Ag2CdZn3Ga2S8 (P1), (001) surface, ending in AgGaS2 over S, from the bulk band edges
functional: r2SCAN
valence band maximum below the vacuum level: 6.13 eV

rhombohedral CaGe(BO₃)₂(101̄4) (R3̄, no. 148)
functional: r2SCAN
valence band maximum below the vacuum level: 6.93 eV

Cu3VTe2Se2 (Cmm2), (110) surface, ending in half a plane of Cu over Te, from the bulk band edges
functional: HSE06
valence band maximum below the vacuum level: 4.58 eV

rhombohedral In₂Al₃BiSb₄(112̄0) (R3m, no. 160)
functional: r2SCAN+rVV10
valence band maximum below the vacuum level: 4.96 eV

BiCoO3 (Pnma), (100) surface, 10.9 Å film
functional: r2SCAN
valence band maximum below the vacuum level: 5.10 eV

orthorhombic Ho₃AlS₆(110) (Cmc2₁, no. 36)
functional: r2SCAN+rVV10
remark: 4f levels left out
valence band maximum below the vacuum level: 6.04 eV

trigonal barium tetragermanate(101̄0) (P321, no. 150), O termination above O and BaGe₂O, from the bulk band edges
functional: r2SCAN
valence band maximum below the vacuum level: 8.33 eV

tetragonal Zn₃BeSe₄(102) (I4̄2m, no. 121), Se termination above Zn₃BeSe₂, from the bulk band edges
functional: HSE06
valence band maximum below the vacuum level: 6.34 eV

orthorhombic tantala(100) (Pmmn, no. 59), Ta₂O₅ termination above Ta₂O₅, from the bulk band edges
functional: r2SCAN
valence band maximum below the vacuum level: 6.95 eV

Ca2CdSb2 (Pnma), (110) surface, 7.7 Å film
functional: AM05
valence band maximum below the vacuum level: 3.61 eV

tetragonal Ti₂Pt₂AlSb(001) (I4̄2d, no. 122), 2 Pt termination above Ti₂AlSb, from the bulk band edges
functional: r2SCAN
valence band maximum below the vacuum level: 5.08 eV

cubic BaSrAlNbO₆(110) (F4̄3m, no. 216)
functional: r2SCAN
valence band maximum below the vacuum level: 6.21 eV

cubic Ru₂HfSi(111) (Fm3̄m, no. 225), half a plane of Hf termination above Ru, from the bulk band edges
functional: r2SCAN
valence band maximum below the vacuum level: 2.87 eV

monoclinic ZnBe₂Te₃(331̄) (Cc, no. 9), ZnBe₂Te₃ termination above ZnBe₂Te₃, from the bulk band edges
functional: r2SCAN
valence band maximum below the vacuum level: 5.40 eV

cubic yttrium ruthenate(110) (Fd3̄m, no. 227), half a plane of O termination above half a plane of YRu, half a plane of O and YRuO₃, from the bulk band edges
functional: HSE06
valence band maximum below the vacuum level: 5.30 eV

orthorhombic Ca₂SnS₄(010) (Pmn2₁, no. 31)
functional: r2SCAN+rVV10
valence band maximum below the vacuum level: 5.53 eV

La3AsO3 (C2/m), (001) surface, ending in O over La, from the bulk band edges
functional: HSE06
valence band maximum below the vacuum level: 2.63 eV

monoclinic SrSnSiO₅(130) (C2/c, no. 15), 2 O termination above O, from the bulk band edges
functional: r2SCAN
valence band maximum below the vacuum level: 7.08 eV

monoclinic MgMnGe₂O₆(110) (C2/c, no. 15), O termination above Mn, from the bulk band edges
functional: HSE06
valence band maximum below the vacuum level: 6.56 eV

Ba2La2Se5 (Cmce), (001) surface, ending in half a plane of Ba2Se over LaSe2, from the bulk band edges
functional: r2SCAN+rVV10
valence band maximum below the vacuum level: 4.22 eV

SrCuF4 (I4/mcm), (001) surface, ending in half a plane of Cu over 2 F, from the bulk band edges
functional: r2SCAN
valence band maximum below the vacuum level: 7.86 eV

rhombohedral CdAl₄As₄S(112̄0) (R3m, no. 160), CdAl₄As₄S termination above CdAl₄As₄S, from the bulk band edges
functional: r2SCAN
valence band maximum below the vacuum level: 5.57 eV

monoclinic thallium zinc phosphate(100) (P2₁, no. 4), Tl termination above O, from the bulk band edges
functional: HSE06
valence band maximum below the vacuum level: 6.90 eV

monoclinic Ba₃S₄I₂(111̄) (C2/c, no. 15), I termination above Ba, from the bulk band edges
functional: HSE06
valence band maximum below the vacuum level: 5.43 eV

rhombohedral CaMn(BO₃)₂(101̄4) (R3̄, no. 148), O termination above O and B, from the bulk band edges
functional: r2SCAN+U
valence band maximum below the vacuum level: 7.45 eV

monoclinic Nb₂Sn₃S₆Se₄ (Cm, no. 8), nanosheet, layer number N = 1
functional: MS2
valence band maximum below the vacuum level: 5.61 eV

triclinic Li₃SiSe₄(11̄0) (P1̄, no. 2)
functional: r2SCAN+rVV10
valence band maximum below the vacuum level: 4.71 eV

rhombohedral MgHfSe₃(0001) (R3̄, no. 148)
functional: r2SCAN+rVV10
valence band maximum below the vacuum level: 6.43 eV

In2GaPSb2 (I-4m2), (100) surface, 6.6 Å film
functional: HISS
valence band maximum below the vacuum level: 5.11 eV

chromium orthovanadate-III(001), half a plane of Cr termination above O, from the bulk band edges
functional: r2SCAN+U
valence band maximum below the vacuum level: 6.52 eV

orthorhombic CaZrO3 (Pnma), (001) surface, 11.1 Å film
functional: MS1
valence band maximum below the vacuum level: 5.95 eV

hexagonal La₃MnFeS₇(101̄0) (P6₃, no. 173), S termination above S and La, from the bulk band edges
functional: r2SCAN
valence band maximum below the vacuum level: 5.62 eV